Simulation summary

According to r2SCAN+rVV10, CsAg2I3 [Pnma] has a hole effective mass along the a axis of 2.7 mₑ, an effective mass of holes in the c direction of 3.2 mₑ and a b-axis hole mass mh,b of 5.5 mₑ.
At the r2SCAN level, Ag3VF8 [C222] shows an effective mass of holes in the c direction of 1.6 mₑ, a hole effective mass along the a axis of 2.7 mₑ and a b-axis hole mass mh,b of 6.6 mₑ.
At the r2SCAN+rVV10 level, C12H25NO5 [P1] shows an effective mass of holes at 8° to the b-axis of 1.5 mₑ and a mh at 8° to the (100) plane normal of 5.8 mₑ.
According to r2SCAN, BiCrPoO6 [P-31c] has a hole eff. mass (ab plane) of 2.7 mₑ and an effective mass of holes in the c direction of 10 mₑ.
According to r2SCAN+U+rVV10, Cs3Ti2Cl9 [P63/mmc] has a hole eff. mass (ab plane) of 20 mₑ.
At the r2SCAN+U level, K2Co(OH)6 [R-3] shows an effective mass of holes in the c direction of 38 mₑ.
According to r2SCAN, Li2SrSbH [Cmcm] has an effective mass of holes in the c direction of 0.20 mₑ, a hole effective mass along the a axis of 0.30 mₑ and a b-axis hole mass mh,b of 5.4 mₑ.
According to r2SCAN+rVV10, C12H8N2O4S [C2/c] has a mh* at 8° from [101] of 1.3 mₑ, a b-axis hole mass mh,b of 3.4 mₑ and a mh* at 18° from [10−1] of 6.8 mₑ.
According to r2SCAN+rVV10, MnHfSe3 [Ama2] has a b-axis hole mass mh,b of 1.0 mₑ, a hole effective mass along the a axis of 1.0 mₑ and an effective mass of holes in the c direction of 3.7 mₑ.
According to r2SCAN, CaCeNb2O8 [I-4] has a hole eff. mass (ab plane) of 2.7 mₑ and an effective mass of holes in the c direction of 2.0 mₑ.
According to r2SCAN+U, AlCrSbO6 [P42nm] has a hole eff. mass (ab plane) of 1.8 mₑ and an effective mass of holes in the c direction of 2.4 mₑ.
According to r2SCAN+rVV10, C22H16Cl2N6O4 [P-1] has a hole effective mass perpendicular to the bc plane of 9.2 mₑ and an effective mass of holes at 5° to the b-axis of 29 mₑ.
According to r2SCAN+rVV10, GaSeBr [Pmn21] has a hole effective mass along the a axis of 0.50 mₑ and an effective mass of holes in the c direction of 2.0 mₑ.
At the r2SCAN level, Rb2CdSnO4 [I-4] shows a hole eff. mass (ab plane) of 4.2 mₑ and an effective mass of holes in the c direction of 1.9 mₑ.
According to r2SCAN+rVV10, BaCuScTe3 [P21/m] has a b-axis hole mass mh,b of 0.25 mₑ, a mh* at 12° from [101] of 0.90 mₑ and a mh* at 8° from [10−1] of 3.6 mₑ.
According to r2SCAN+rVV10, K2SrNpS4 [P2/m] has a hole effective mass along the a axis of 0.96 mₑ, a b-axis hole mass mh,b of 5.0 mₑ and an effective hole mass along the ab-plane normal of 13 mₑ.